DFT results

When FeSb2 (Pnnm) is calculated with r²SCAN, the formation energy is 0.07 eV per atom. Experimentally, FeSb2 (Pnnm) has a formation enthalpy of -15.1 kJ/mol (298 K).
We ran r²SCAN on Sc₅Co₂Te (I4/mcm, no. 140) and found that its formation energy is -0.45 eV per atom.
We ran r²SCAN on CaScSn (P4/nmm, no. 129) and found that its formation energy is -0.71 eV per atom.
When Pd2AuCu2 (C2/m) is calculated with HSE, the formation energy is -0.18 eV per atom.
When Pb₇HgSe₇Te (P3m1, no. 156) is calculated with GGA-PBEsol, the formation energy is -0.32 eV per atom.
When double perovskite Ba₂LuRuO₆ (initial space group P1̄) is calculated with GGA-PBEsol (remark: not the ground state), the formation energy is -2.59 eV per atom.
We ran LDA on Pb₃Hg₂ZnS₆ (P3m1, no. 156) and found that its formation energy is -0.36 eV per atom.
We ran SG4 on ordered Cu₃Si₀.₅Ge₀.₅ (Pmm2, no. 25) (periodic 1/1 multilayer) (remark: doubtful: it includes the strain energy of another functional's geometry) and found that its formation energy is -0.11 eV per atom.
We ran MACE-MPA-0 (machine-learned potential) on Y₃Sb₂Te (P3̄m1, no. 164) and found that its formation energy is -1.27 eV per atom.
We ran r²SCAN on MnC₄N₆ (Pnnm, no. 58) and found that its formation energy is 0.18 eV per atom.
When GdCoBC (Cc, no. 9) is calculated with GGA-PBEsol, the formation energy is -0.39 eV per atom.
When YZnSi (P6₃/mmc, no. 194) is calculated with r²SCAN, the formation energy is -0.72 eV per atom.